First-principles data

Crystal & Space group & System & Theory & Result \\
\hline
Cd$_4$TeSe$_3$ & Cm & - & bond-order (force field) & CdSe–CdTe mixing energy (P63mc endmembers as reference) 8.545 meV/atom \\
KNaVF$_6$ & P4/nmm & - & r²SCAN & mass density 2.69 g/cm³; energy relative to the most stable decomposition products 1 meV/atom; crystal binding energy relative to isolated atoms 4.52 eV per atom \\
LiNiCl$_3$ & Fddd & - & r2SCAN+U & mass density 2.98 g/cm³ \\
Pt2Si & I4/mmm & +3.38% shear strain between [100] and [001] & LDA & D(E) averaged from about 0.2 eV below to about 0.2 eV above E$_F$ 0.240 states/eV per atom; mean magnitude of the group velocity on the Fermi surface 10.85 10⁵ m/s; orientationally averaged unscreened plasma frequency 7.334 eV; direction-averaged ρλ 10.83 10⁻¹⁶ Ω m²; E(ε) − E(0) 3.168 meV/atom; shear component of the stress tensor 1.960 GPa \\
rocksaline MgMoN$_2$ & - & - & r²SCAN & mass density 6.26 g/cm³; energy relative to the most stable decomposition products 89 meV/atom; crystal binding energy relative to isolated atoms 5.21 eV per atom \\
CrSiTe$_3$ & R$\bar{3}$ & freestanding sheet, N = 2 layers & LDA & surface ionization energy 5.16 eV \\
K2OsO2Cl4 & I4/mmm & - & PBE & total magnetic moment per atom 0.00 μB per atom \\
Ge in Si(001) (strain +4%, Δμ_Sb = −0.1 eV) & - & - & r²SCAN & surface energy γ 0.374 J/m^2; Δμ at which the surface clears -1.15 eV; surface stress (mean) 0.242 N/m; distance to the nearest phase boundary 0.97 eV \\